formula	symmetry	system	functional	result	expt.
lanthanum yttrium silicide LaYSi₂	Amm2, No. 38	-	r2SCAN	shear modulus 51.8 GPa; Young's modulus 128 GPa; Poisson ratio 0.23; density 4.93 g/cm³; hydrostatic bulk modulus 79.2 GPa; universal anisotropy index 0.41	-
scheelite-type NaLaMo₂O₈	I-4, No. 82	-	r2SCAN	hole mass (in the ab plane) 2.6 m_e; hole mass (along c) 20 m_e	-
cerium iron antimonide CeFe₄Sb₁₂	Im-3, No. 204	-	r2SCAN	density 7.95 g/cm³	-
BaAlGaSe4	Ama2	-	r2SCAN+D4	mean electronic relative permittivity 5.005; long-wavelength refractive index (mean over directions) 2.237	-
InTaO4	C2/m	+1.5% uniaxial strain along [010]	r2SCAN+D3(BJ)	lowest optical phonon at the zone centre (negative if imaginary) 60.11 cm⁻¹; mean electronic relative permittivity 3.917; long-wavelength refractive index (mean over directions) 1.979	-
mercury cadmium zinc sulfide Hg₂CdZnS₄	I-42m, No. 121	cadmium-on-mercury antisite defect, at the defect's most favorable μ limit	r2SCAN with HSE06 band edges	formation energy with Fermi level in mid gap -0.06 eV	-
Th-Tc-Al compound ThTc₂Al₁₀	Cmcm, No. 63	(010)-oriented surface	r2SCAN	surface energy 1.6 J/m²	-
cesium gadolinium molybdenum oxide CsGdMo₂O₈	P2/c, No. 13	-	r2SCAN and HSE06	electronic permittivity 3.32; ionic permittivity 6.78; refractive index 1.82; birefringence 0.055; reflectance below the gap 0.085; electronic polarisability 20.6 Å³ per formula unit	-
potassium lutetium oxide KLuO₂	R-3m, No. 166	-	r2SCAN	nearest neighbours (Lu–O) 2.26 Å; nearest neighbours (K–O) 2.76 Å	-
Fe-Ni-Au compound FeNiAu	Imm2, No. 44	-	r2SCAN	nearest neighbours (Fe–Ni) 2.45 Å; nearest neighbours (Fe–Au) 2.69 Å	-
Ba3CaRh2O9	C2/c	-	r2SCAN	states at the Fermi level per eV per atom of its element (Ba 5d) 0.059; states at the Fermi level per eV per atom of its element (Ca 3d) 0.049; states at the Fermi level per eV per atom of its element (Rh 4d) 1.12; states at the Fermi level per eV per atom of its element (O 2p) 0.25	-
Co4Ga3Ge	R-3m	on the lattice of Co4Ga3Sn	PBEsol	net moment 0.2 μB per atom	-
La-Ni compound La₃Ni	Pnma, No. 62	-	revTPSS	energy of formation -0.1 eV per atom	formation enthalpy -52.1 kJ/mol
La-Rh-Ag compound La₃RhAg₂	Cmmm, No. 65	-	r2SCAN	density 7.88 g/cm³	-
In(101)–1L WSe₂ interface	-	-	r2SCAN+rVV10	unrelaxed work of separation 0.396 J/m²; spacing 3.363 Å; work function of the contact 3.916 eV; change of vacuum level on adding the sheet 0.066 eV	-
molybdenum gallium telluride Mo₄Ga₂₀Te	I4/m, No. 87	-	r2SCAN	mean Bader charge (Mo) 0.09 e; mean Bader charge (Ga) 0.02 e; mean Bader charge (Te) -0.78 e	-